Compound & Space group & System & Functional & Average nearest-neighbor outward relaxation at the defect site [Å] & Maximum host-atom displacement [Å] \\
\hline
ordered Mg$_2$Si$_{0.5}$Ge$_{0.5}$ & No. 123 & neutral Mg$_\text{Si}$, calculated in a cell of 24 atoms & GGA-PBE & 0.082 & 0.082 \\
Y2PdNiBi2 & R3m & neutral Ni-on-Pd antisite, 24-atom cell & GGA-PBEsol & -0.048 & 0.060 \\